[MACE-MPA-0 (machine-learned potential)] In₄Bi [#164]: G_VRH = 3.74 GPa, isotropic Young's modulus in the Voigt–Reuss–Hill (VRH) scheme = 10.80 GPa, C11 = 39.42 GPa, C12 = 31.93 GPa, C13 = 25.84 GPa, C33 = 41.79 GPa
[r²SCAN+rVV10] Ru(0001)/single-layer Sb₂Te₃ junction (remark: the sheet didn't stay whole): energy per unit area to separate the interface into unrelaxed slabs = 2.10 J/m², vertical distance between the monolayer and the surface = 2.30 angstrom, contact work function = 4.97 eV, vacuum level with the sheet relative to that without it = -0.578 eV
[r2SCAN] Ta₃Nb₃Ir₂ [#155]: abs(C_Q) for Nb = 60.4 MHz, highest NQR transition frequency for Nb = 10.1 MHz
[r2SCAN] LaMnPt₂ [#166]: calculated SOC-corrected band gap = 0.00 eV
[MS-PBEl] Mg₂Pd₃Sb [#164], neutral Mg_Sb defect, supercell of 36 atoms: mean density of states in a window of roughly ±0.4 eV centred on E_F = 0.357 states/eV per atom
[r2SCAN] NbSbP₂O₁₀ [#99], +0.8% (001) biaxial strain: lowest zone-center optical phonon frequency (negative if imaginary) = -62.47 cm-1, orientationally averaged electronic relative permittivity ε_r,∞ = 3.722, zero-frequency electronic refractive index (directional average) = 1.929, signed birefringence (n_ε − n_ω) = 0.013
[r²SCAN with HSE06 band edges] largely disordered CuHf/a-Al₂O₃, interfacial oxygen 7 nm⁻² (remark: a learned potential made the glass; doubtful): hole barrier height = 4.807 eV
[r²SCAN+rVV10 with HSE06 band edges] P-6m2 MoP(10-10) on Pn-3m Ag2O(110) (remark: this method failed a lab check: a barrier's change between two metals on one substrate): electron barrier height = 0.293 eV, hole barrier height = 0.737 eV
[HSE06] CsLiGeF₆ [#149], -1.5% (0001) biaxial strain: lowest zone-center optical phonon frequency (negative if imaginary) = 48.91 cm-1
[rVV10] C₁₆H₁₀ZnN₄O₂ [#2], +2.4% strain applied along the [100] axis (remark: doubtful: the cell isn't fully relaxed): electron band mass = 4.63 m_0
[r²SCAN+rVV10] Ba₆Bi₃O [#36]: formation enthalpy = -1.40 eV per atom
[r²SCAN+U] CrP₂O₆ [#15]: electric field gradient V_zz at Cr = 3.67 ×10²¹ V/m², η_Q(Cr) = 0.10, abs(C_Q) for Cr = 13.3 MHz, highest NQR transition frequency for Cr = 6.67 MHz, electric field gradient V_zz at P = -6.54 ×10²¹ V/m², η_Q(P) = 0.65
[r²SCAN+rVV10] a-Sb₀.₅₅Se₀.₁₈Te₀.₁₆Ga₀.₁₁ (remark: a learned potential made the glass; this method failed its lab check; its conductivities tend to be low): thermal conductivity at 600 K from Allen-Feldman theory = 0.154 W/mK
[PBEsol] CsHTe [#11]: calculated band gap E_g = 2.30 eV
[r2SCAN] Sc₂HfCu [#123]: electric field gradient V_zz at Sc = -1.26 ×10²¹ V/m², η_Q(Sc) = 0.00, abs(C_Q) for Sc = 6.72 MHz, highest NQR transition frequency for Sc = 1.44 MHz, electric field gradient V_zz at Hf = 0.68 ×10²¹ V/m², η_Q(Hf) = 0.00
[r²SCAN+rVV10] BiSc₂Se₅ [#12]: average volume per atom = 26.1 Å^3/atom
[HSE06 + SOC] InAs0.4375P0.5625/In0.375Al0.625As0.75P0.25 on InP(001): conduction band offset (In₀.₃₇₅Al₀.₆₂₅As₀.₇₅P₀.₂₅ relative to InAs₀.₄₃₇₅P₀.₅₆₂₅) = 0.708 eV, valence band offset (InAs₀.₄₃₇₅P₀.₅₆₂₅ relative to In₀.₃₇₅Al₀.₆₂₅As₀.₇₅P₀.₂₅) = 0.146 eV, calculated band gap of InAs₀.₄₃₇₅P₀.₅₆₂₅ = 0.896 eV, calculated band gap of In₀.₃₇₅Al₀.₆₂₅As₀.₇₅P₀.₂₅ = 1.75 eV
[r2SCAN] CsCd₂ [#74]: distance between nearest cadmium atoms = 3.04 angstrom, shortest Cs–Cd distance = 3.80 angstrom
[r²SCAN shifted to the HSE06 gap] AgInCr₂O₈·2H₂O [#2]: long-wavelength index of refraction = 2.07, high-frequency dielectric constant ε_∞ = 4.30, real part of the complex refractive index at 589 nm = 2.19, Δn (long-wavelength limit) = 0.093, refractive-index anisotropy at 589 nm = 0.144, Abbe number V_d = 9.8
[HSE06] Ag₂NiO₃ [#164]: calculated band gap E_g = 0.00 eV
[r2SCAN] LaZrSbO₆ [#149] (remark: without LO-TO splitting): highest phonon wavenumber at q = 0 (without LO–TO splitting) = 658 cm-1
[r²SCAN+rVV10 with HSE06 band edges] Na₂O(111)/BAs(111)B heterointerface, lattice match 2: valence band offset (Na₂O relative to BAs) = -3.45 eV, conduction band offset (Na₂O relative to BAs) = -1.62 eV
[r²SCAN+rVV10] C2H2N4O3 [P21/c]: single-crystal elastic constant C44 = 19.1 GPa, single-crystal elastic constant C55 = 5.3 GPa, single-crystal elastic constant C66 = 16.5 GPa, single-crystal elastic constant C15 = 5.0 GPa, single-crystal elastic constant C25 = -2.5 GPa, single-crystal elastic constant C35 = -2.3 GPa
[r²SCAN+rVV10] HfTe₅(010)/SmRh(100) stack: work of separation W_sep = 1.79 J/m², minimum distance across the interface d_min = 3.02 angstrom, ΔΦ (HfTe₅ relative to SmRh) = 1.18 eV
[r2SCAN] MgNb2O6 [Pbcn]: maximum phonon frequency = 911 cm-1, mean phonon frequency = 392 cm-1, first-moment Debye temperature = 752 K, largest phonon band gap = 0 cm-1, ZPVE = 72.9 meV per atom, specific heat at constant volume at 298 K = 0.540 J/(g K)
[r2SCAN] MnSiB [#11]: worst-axis resistivity scaling figure of merit ρ_0 × λ = 150 ×10⁻¹⁶ Ω m²
[r2SCAN] TiCoB3 [Cmcm]: cell parameter a = 3.120 angstrom, b-axis length = 17.42 angstrom, lattice constant c = 3.004 angstrom, ρ = 5.665 g/cm^3, avg. NN distance r_NN = 1.923 angstrom, mean interatomic distance between titanium and its 12 nearest neighbouring atoms = 2.352 angstrom
[r2SCAN] cobalt-tantalum amorphous alloy (80 at.% Co and 20 at.% Ta) (remark: a learned potential made the glass): mass density = 11.332 g/cm^3, per-atom formation energy = 0.061 eV per atom
[r²SCAN+rVV10] B1 SrSe, (210) slab, terminated by half a layer of SrSe, with SrSe beneath: Sr surface-atom displacement along the outward normal, referenced to the slab center = -0.11 angstrom, Se surface-atom displacement along the outward normal, referenced to the slab center = 0.03 angstrom
[r2SCAN] Nb4AlC3 [P63/mmc], dilute S solute (remark: it replaces C; with a chemical potential of -1.01 eV for the replaced atom): enthalpy of solution from the pure element = 0.22 eV
[r²SCAN+rVV10, at 0 K, by one route] K₃GdI₆ [#5]: P_s = 3.6 μC/cm2
[r²SCAN with HSE06 band edges] AgZn2AlS4 [I-42m], Yb on Ag's site, in the growth that favours it most: formation energy for E_F in the middle of the band gap = 1.30 eV